GaSbO4 [P3121]; PBE; volume of the conventional unit cell (18 atoms): 296.2 Å³
Y2InGa9N12 [P1]; GFN1-xTB (tight binding); volume of the conventional unit cell: 305.9 Å³; number of formula units Z: 1
AgTlI2 [I4/mcm]; PET-OMAD-S (machine-learned potential); volume of the conventional unit cell (Z = 4): 509.5 Å³; volume per atom: 31.84 Å³
LaIr5 [P6/mmm]; PET-OMat-S (machine-learned potential); volume of the conventional unit cell (6 atoms): 108.5 Å³
B3N2As [P3m1]; PBEsol; volume of the conventional unit cell: 49.03 Å³; number of formula units Z: 1
LaAlBr6 [Fm-3m]; LAK; volume of the conventional unit cell (32 atoms): 1288 Å³
WNi3 [Pm-3n]; PBEsol; volume of the conventional unit cell (8 atoms): 93.51 Å³
Pt2Se3 [R-3m]; vdW-DF-cx; volume of the conventional unit cell (hexagonal axes, Z = 6): 590.7 Å³; volume per atom: 19.69 Å³